DFT results

TiTaCo3Ag [R3m, #160], same cell size and shape as TiTaCo3Cu by HISS => calculated band-gap energy 0.00 eV
CaCoRuSi2 [P4/nmm] by r²SCAN => enthalpy of formation -0.54 eV atom⁻¹
Hg3Nb2(SO4)F10 [Fdd2] by r2SCAN+rVV10 => m*h,b 1.5 m_e, effective mass of holes in the a direction 2.0 m_e, mh* along c 8.5 m_e
La9Sb16Br3 [P63/m] by r2SCAN + SOC => band gap Eg including spin-orbit coupling (r2SCAN) 0.21 eV
Zr5Ir3 [P63/mcm] by r²SCAN => theoretical density 11.10 g/cm3, energy relative to competing phases 10 meV atom⁻¹, cohesive energy (E_coh) 7.04 eV atom⁻¹, Fermi-level density of states 0.83 per eV per atom
MnV4Se8 [F-43m, #216] by r²SCAN => electron effective mass m* 13.00 m_e
K2NaTiF6 [Immm, #71] by r2SCAN+U => NV (300 K) 8.1e+20 cm^-3
YScSi2O4N2 [P-1] by r²SCAN => shear modulus of elasticity 72 GPa, E-modulus 183 GPa
wurtzite AlAs [P63mc], Al vacancy by r2SCAN with HSE06 band edges (remark: further charges may be stable) => luminescence band width at 300 K for capture of an electron by the defect with charge -2 0.28 eV
BaMg3(CO3)4 [R32, #155], oxygen-site nitrogen, Wyck. 9e, frac. coords [0.59, 0, 0.5] by r2SCAN with HSE06 band edges => E(+/0) - E_VBM 0.19 eV, E_CBM - E(+/0) 6.63 eV, E(0/-) - E_VBM 2.60 eV, E_CBM - E(0/-) 4.22 eV
RbNiNpS3 [P21/m, #11] by r2SCAN+rVV10 => average volume of rubidium atoms by Bader partitioning 27.0 Å³, average volume of nickel atoms by Bader partitioning 12.6 Å³, average volume of neptunium atoms by Bader partitioning 19.4 Å³, average volume of sulfur atoms by Bader partitioning 29.8 Å³
Ag3Zn2In2 [P-1, #2] by r²SCAN => average volume of silver atoms by Bader partitioning 19.7 Å³, average volume of zinc atoms by Bader partitioning 15.6 Å³, average volume of indium atoms by Bader partitioning 20.6 Å³
Ti3Mn2Ag [P4/mmm, #123] by r²SCAN => shear modulus of elasticity 58.4 GPa, E-modulus 155 GPa, Poisson ratio (ν) 0.33, theoretical density 6.92 g/cm3, inverse volume compressibility 148 GPa, universal anisotropy index A^U 0.71
Y3SnN [Cmcm, #63] by r²SCAN => cell volume per atom 22.7 Å³ per atom
In4GaPSb4 [R3m, #160] by LDA => cell volume per atom 30.7 Å³ per atom
ZnO(10-10) with an InTaO4(010) overlayer by r2SCAN+rVV10 with HSE06 band edges => band offset VBM(film) − VBM(substrate) -1.26 eV, band offset CBM(film) − CBM(substrate) 1.57 eV